orthorhombic stannic oxide (space group Pbca, orthorhombic) | TPSS | E_f -1.7 eV per atom [expt.: SnO2 (tetragonal, P42/mnm): formation enthalpy -580.7 kJ/mol (298 K)]